Calculated properties

formula, space group, case, expt., functional, remark, result
V4SnO12, "C2, no. 5", -, -, DFT-r2SCAN, -, NN V–O separation 1.58 angstrom; NN Sn–O separation 2.02 angstrom
LaOBr/PdS2 van der Waals heterostructure, -, -, -, r2SCAN+rVV10, -, interlayer adhesion energy 11.6 meV Å⁻²; d_int 3.36 angstrom; interface dipole Δ -0.0739 eV
Fe12Bi14O39, "C2, no. 5", -, -, r2SCAN+rVV10, -, ρ 7.54 g/cc; E_hull (compound itself excluded from the hull) 91 meV atom⁻¹; E_coh 4.60 eV/atom
B27 TiSi, -, -, formation enthalpy -159 kJ/mol, DFT-r2SCAN, -, ΔE_f -0.80 eV/atom
AgAlP2S6, Fdd2, interstitial H, -, DFT-HSE06, -, (1+/1−) CTL above the VBM 1.72 eV; (1+/1−) CTL below the CBM 1.44 eV
SrBi6O4(PO4)4, P-1, "N on O's site, site 2i at 0.32 0.91 0.9", -, DFT-HSE06, further charges may be stable, (3+/1−) CTL above the VBM 1.65 eV; (3+/1−) CTL below the CBM 3.28 eV
Ga3Ni4Sc2(110) slab, "Cmce, no. 64", nonmagnetic calculation, -, DFT-r2SCAN, -, electron work function 4.14 eV
W57Nb12Si31 amorphous alloy (at.%), -, -, -, DFT-r2SCAN, a learned potential made the glass; not converged, thermopower at 300 K -3.1 uV/K
Pd5Ni2La5, "C2/m, no. 12", -, -, DFT-r2SCAN, "metallic, and in good metals electrons carry most of the heat", K/μ 5.04; longitudinal sound velocity 3.49 km/s; transverse acoustic velocity 1.38 km/s; v_m 1.56 km/s; Debye temp. 164 K; glass limit of κ_lat 0.43 W/m-K
a-O66.67Si33.33, -, "Si-site La (LaSi), site-averaged", -, DFT-r2SCAN, the same calculation in HSE06 failed its lab check; a learned potential made the glass, (0/1−) CTL above the VBM 1.76 eV
FeRuSrO6, "P-31c, no. 163", -, -, PBEsol+DMFT, -, theoretical band gap 0.52 eV
SrHI, "P4/nmm, no. 129", -, -, r2SCAN+rVV10, -, electron DOS effective mass 0.76 m₀; effective DOS N_c (T = 300 K) 1.7e+19 per cm³; energy of the next conduction band above the lowest one 0.00 eV; m_h* 0.71 m₀; valence-band density-of-states effective mass 0.85 m₀; valence band effective density of states N_v at 300 K 2e+19 per cm³
Be3MgS2Te2, "R3m, no. 160", -, -, OFR2, -, directionally averaged hole effective mass (harmonic mean) 0.427 m₀
Bi2Co2NbSc, "Pmn2_1, no. 31", for T = 600 K, -, DFT-r2SCAN, -, frequency at 50% cumulative lattice thermal conductivity for 100 nm grains 67 cm⁻¹; frequency at 90% cumulative lattice thermal conductivity for 100 nm grains 108 cm⁻¹
ordered Mg0.5Zn0.5Se, "Cm, no. 8", -, -, MACE-MPA-0 (machine-learned potential), -, Debye temperature derived from elastic moduli 256.1 K
CuAgBr6, "P312, no. 149", -, -, PET-MAD-S 1.6 (machine-learned potential), -, elastic stiffness constant C11 26.59 GPa; elastic stiffness constant C12 36.37 GPa; elastic stiffness constant C13 25.05 GPa; elastic stiffness constant C33 46.27 GPa; elastic stiffness constant C44 -3.49 GPa
Pd2Mg5Y, "Immm, no. 71", -, -, DFT-r2SCAN, -, C_abs/V of a small sphere in water (400–700 nm) 26 μm²/μm³; C_abs/V of a small sphere in water (700–1350 nm) 3.0 μm²/μm³
C12H19Cl2N3OPd, P-1, -, -, r2SCAN+rVV10, -, ΔE_f -0.21 eV/atom
NiMg2O4, "Imma, no. 74", -, -, r2SCAN+U, -, electron Fröhlich coupling constant 1.35; electron polaron binding energy 96 meV; m*_pol (electron) 1.5 m₀; hole–LO-phonon Fröhlich coupling α_h 1.89; polaronic binding energy of a hole 138 meV; polaronic hole mass 3.9 m₀
RbK2DyV2O8, P-3m1, -, -, DFT-r2SCAN, -, ΔE_f -2.81 eV/atom
Cs2LiVF6, C2/m, -, -, r2SCAN+U, -, μ_0M_s 0.14 T
K3TlI6O18, "P-1, no. 2", -, -, DFT-r2SCAN, -, average QTAIM charge of K 0.89 e; average QTAIM charge of Tl 1.77 e; average QTAIM charge of I 2.69 e; average QTAIM charge of O -1.14 e
Cs2Li2HfTe4, C222, -, -, r2SCAN+rVV10, -, theoretical band gap 2.12 eV
InCu2TlCl6, "R-3, no. 148", -, -, DFT-r2SCAN, -, volume 27.6 Å3/atom
CaPdZn3, Cmcm, -, -, DFT-r2SCAN, -, intensity reflection coefficient at 450 nm 66 %; intensity reflection coefficient at 550 nm 76 %; intensity reflection coefficient at 633 nm 78 %; intensity reflection coefficient at 650 nm 78 %
CsKCl2O8, "R-3m, no. 166", -, -, DFT-HSE06, -, optical dielectric constant 2.15; refr. index 1.47; birefringence magnitude 0.006; optical reflectivity at photon energies below E_g 0.036; electronic polarizability 13.6 Å³ per formula unit
MnZr6Sb2, "P-62m, no. 189", -, -, DFT-r2SCAN, -, density of states at the Fermi energy including spin-orbit interaction 0.57 per eV per atom
Al2Co10Y, "Immm, no. 71", "double counting: fixed, bands: r2scan, kelvin: 600", -, r2SCAN+DMFT at 600 K with a fixed double counting, -, relative DMFT spectral weight of the magnetic ions at the poorer gap edge (taken as 0 for no gap or a gap set by a wide band) 0.00 %; average long-lived magnetic moment of the Co atoms from DMFT 0.48 μB
Pb2HgBa4, "R-3m, no. 166", -, -, DFT-r2SCAN, -, Voigt–Reuss–Hill shear modulus 14.16 GPa; aggregate Young's modulus Y (VRH) 35.24 GPa; elastic stiffness constant C11 42.26 GPa; elastic stiffness constant C12 14.10 GPa; elastic stiffness constant C13 13.41 GPa
Ag2BiMnS4, Pmn21, -, -, DFT-r2SCAN, -, ΔE_f -0.38 eV/atom
In4Pt2YCa, "Amm2, no. 38", -, -, DFT-r2SCAN, -, ΔE_f -0.85 eV/atom
Al2InP2Sb(010) slab, "Imm2, no. 44", film thickness 12.4 Å, -, r2SCAN+D3(BJ)-ATM, -, surface energy per unit area 0.83 J m-2